First-principles data

Task: estimate the r²SCAN result for ZnFeSb (F-43m).
Answer: unit cell volume (Z = 4) 223.0 Å³

Q: What does PET-OMAD-S+D3(BJ) (machine-learned potential) give for antifluorite Li2Se (Fm-3m)?
A: The unit-cell volume (12 atoms) is 196.8 Å³.

Task: estimate the MACE-MPA-0+D3(BJ) (machine-learned potential) result for W2S3Se (P2/m).
Answer: volume of the unit cell 221.3 Å³ and number of atoms in the cell 12

Task: estimate the r²SCAN result for Sc2MgO (R-3m).
Answer: conventional cell volume (hexagonal axes, 12 atoms) 206.9 Å³

Task: estimate the SevenNet-l3i5 (machine-learned potential) result for Zn4SeSTe2 (I-4).
Answer: unit cell volume (16 atoms) 407.6 Å³

Task: estimate the r²SCAN result for Ni2WTaHf2Si6 (Cm).
Answer: volume of the conventional unit cell (24 atoms) 358.6 Å³

Task: estimate the r2SCAN+SOC result for TiTaMoAl5 (P4/mmm).
Answer: unit cell volume 125.7 Å³ and number of formula units Z 1

Task: estimate the LDA result for Al3PtCa (I4mm).
Answer: cell volume V 189.4 Å³, number of formula units Z 2 and volume per atom 18.94 Å³

Q: What does Stillinger-Weber (force field) give for Hg4Se3Te (Amm2)?
A: The unit cell volume is 471.5 Å³ and the number of formula units Z is 2.

Q: What does PBE+D3(BJ) give for trigonal Se (P3221) (remark: doubtful: it relaxed to a cell whose proportions differ from the given one's by over 8%)?
A: The conventional cell volume is 73.15 Å³ and the number of atoms in the cell is 3.

Q: What does GGA-PBE give for rock-salt YS (Fm-3m)?
A: The unit cell volume is 168.9 Å³ and the number of atoms in the cell is 8.

Q: What does GGA-PBE give for Fe11TiTbC (Imm2)?
A: The conventional cell volume is 349.7 Å³, the number of formula units Z is 2 and the volume per atom is 12.49 Å³.

Q: What does GGA-PBEsol give for Ba3NF3 (P21/m)?
A: The unit cell volume is 310.4 Å³, the number of atoms in the cell is 14 and the volume per atom is 22.17 Å³.

Task: estimate the r²SCAN result for SnCs2Si3As6 (C2/c).
Answer: volume of the unit cell 2770 Å³ and number of atoms in the cell 96

Task: estimate the LDA result for Au4Hf (I4/m).
Answer: unit cell volume (10 atoms) 169.8 Å³

Task: estimate the PET-OMat-S (machine-learned potential) result for ZnAgAu2 (P4/mmm).
Answer: cell volume 68.10 Å³ and number of formula units Z 1

Q: What does GGA-PBEsol give for AlPt2Ti3 (P4/mmm)?
A: The unit-cell volume (6 atoms) is 91.46 Å³.

Task: estimate the MACE-MPA-0 (machine-learned potential) result for LaInOSe2 (P4/nmm).
Answer: volume of the unit cell (10 atoms) 232.3 Å³

Task: estimate the GAM result for ZrHf3O8 (C2/m).
Answer: unit cell volume 308.0 Å³ and number of formula units Z 2

Q: What does GGA-PBEsol give for SnCr6Nb2 (Immm)?
A: The conventional cell volume (Z = 2) is 243.9 Å³.

Task: estimate the r²SCAN result for Ir2Ba4O9 (P-3m1).
Answer: volume of the conventional unit cell (15 atoms) 240.0 Å³

Task: estimate the PBE+D3(BJ) result for Sn2HfSSe5 (Cm).
Answer: conventional cell volume (Z = 2) 447.3 Å³

Q: What does r2SCAN+rVV10 give for LiGeF3 (R-3)?
A: The cell volume (hexagonal axes, Z = 6) is 407.4 Å³ and the volume per atom is 13.58 Å³.

Q: What does r2SCAN+rVV10 give for SiPF7 (P1)?
A: The cell volume (9 atoms) is 136.3 Å³.

Q: What does EAM (force field) give for Ni4CoFe3 (P4/mmm)?
A: The conventional cell volume is 89.87 Å³ and the number of formula units Z is 1.

Q: What does PET-OMAD-S (machine-learned potential) give for Zn3PtCa (Cmcm)?
A: The conventional cell volume (20 atoms) is 363.1 Å³.

Q: What does GGA-PBEsol give for Al2Fe2Si (I4/mmm)?
A: The unit cell volume is 115.1 Å³ and the number of formula units Z is 2.

Q: What does PET-OMat-S (machine-learned potential) give for AuPdZr2 (Fm-3m)?
A: The volume of the conventional unit cell (16 atoms) is 312.4 Å³.

Task: estimate the SevenNet-l3i5 (machine-learned potential) result for GaIn4PSb4 (R3m).
Answer: unit cell volume (hexagonal axes, 30 atoms) 1001 Å³ and volume per atom 33.35 Å³

Q: What does r²SCAN give for TaK2SbO6 (P4/mmm)?
A: The conventional cell volume (Z = 1) is 125.7 Å³ and the volume per atom is 12.57 Å³.

Task: estimate the LDA result for InGa4P5 (R3m).
Answer: unit cell volume (hexagonal axes, 30 atoms) 619.0 Å³ and volume per atom 20.63 Å³

Task: estimate the PET-OMat-S (machine-learned potential) result for Co2ZnTi3 (P4/mmm).
Answer: cell volume V (Z = 1) 83.93 Å³ and volume per atom 13.99 Å³